{"compound": "Ca1 N2 Zn2", "space_group": "P-3m1", "method": "r2SCAN, on the structure from HSE06, of the electrons alone, at long wavelengths", "r2SCAN refractive index": 2.647, "r2SCAN birefringence": 0.033}
{"compound": "monoclinic ScOF", "space_group": "P21/c", "method": "r2SCAN, on the structure from r2SCAN, of the electrons alone, at long wavelengths", "r2SCAN refractive index": 1.873, "r2SCAN birefringence": 0.181}